DFT results

crystal  space group  case  method  result  observed
Ni2VSe4  C2/m  double counting: fixed, kelvin: 600  PBEsol+DMFT at 600 K with a fixed double counting  magnetic ions' share of the states at the poorer edge of the gap by DMFT, taken as 0 if there is no gap or a wide band sets it 0.0 %  -
cubic Ti2MoAl  Fm-3m  (110) surface plane, 4.4 Å film  LDA  density of states within about 0.2 eV of the Fermi level 1.546 states/eV per atom  -
wurtzite zinc sulfide  P6_3mc  -  Stillinger-Weber (force field)  lowest optical phonon at the zone centre (negative if imaginary) 84.96 cm⁻¹  -
SnS2  -  sheet  HSE06+D3(BJ)  calculated smallest direct gap 2.719 eV  -
monoclinic Sn2GeSiO8  C2/m  -  LAK  volume 10.4 Å³ per atom  -
BaNbN2  P4/nmm  -  r2SCAN+rVV10, for the best-conducting or the mean polarisation  energy of the lowest plasmon for the best-conducting or the mean polarisation 12.58 eV  -
zinc telluride  -  at 2 GPa  PBEsol  bulk modulus 61 GPa  ZnTe (cubic ZnS type, F-43m) at ambient pressure: bulk modulus 51 GPa (mean cation polyhedral modulus, equals crystal's by symmetry)
tetragonal Ba5In2Sn  I4/mcm  -  r2SCAN+rVV10  density 4.94 g/cm³; energy above competing phases 38 meV/atom; cohesive energy 3.06 eV/atom; states at Fermi level 0.49 per eV per atom  -